DFT results

PBEsol+DMFT gives Nd₃FeSn (Pm3̄m) an electronic heat capacity coefficient γ of 9.950 mJ/(mol K²).
PBEsol+DMFT gives V2ZrTaW4Si4 (Amm2) an electronic heat capacity coefficient γ of 31.13 mJ/(mol K²).
PBEsol+DMFT gives a sheet of TiTe (P4/nmm) (2 layers) an electronic heat capacity coefficient γ of 4.776 mJ/(mol K²).
PBEsol+DMFT gives the (111) surface of IrRh3 (Pm-3m) (4.4 Å film) an electronic heat capacity coefficient γ of 19.860 mJ/(mol K²).
PBEsol+DMFT gives NbPt₂Se₃Te₃ (P3m1) an electronic heat capacity coefficient γ of 16.119 mJ/(mol K²).
PBEsol+DMFT predicts that ZrTaWMo (Pm) has an electronic heat capacity coefficient γ of 9.900 mJ/(mol K²).
PBEsol+DMFT predicts that La₄Ru₄Si₃Ge (I4mm) (pressurized to 1.5 GPa) has an electronic heat capacity coefficient γ of 22.55 mJ/(mol K²).
PBEsol+DMFT predicts that the (001) surface of CoPt (P4/nmm) (21.7 Å film) has an electronic heat capacity coefficient γ of 42.56 mJ/(mol K²).